At the the study of a defect (r²SCAN+rVV10, against HSE06's band edges) level, Na in an interstitial position in BiSb3Te6 (space group R-3m) shows a defect formation energy for a midgap Fermi level, minimized over the allowed atomic chemical potentials of 0.78 eV and an interstitial formation energy at mid-gap (elemental reference) of -0.98 eV. According to the study of a defect (r²SCAN, against HSE06's band edges), O in an interstitial position in PdSi64 (space group P-43m) has a defect formation energy for a midgap Fermi level, minimized over the allowed atomic chemical potentials of 1.93 eV and an interstitial formation energy at mid-gap (elemental reference) of -2.60 eV. At the the study of a defect (r²SCAN+rVV10, against HSE06's band edges) level, Be at the Al position in ZnAl6As4Se4 (space group F-43m) shows a defect formation energy for a midgap Fermi level, minimized over the allowed atomic chemical potentials of 0.37 eV. According to the study of a defect (r²SCAN, against HSE06's band edges), interstitial Na in BaIn2O4 (space group P21/c) has a defect formation energy for a midgap Fermi level, minimized over the allowed atomic chemical potentials of 1.16 eV and an interstitial incorporation energy of sodium from its elemental phase, with the Fermi level at the centre of the band gap of -0.20 eV.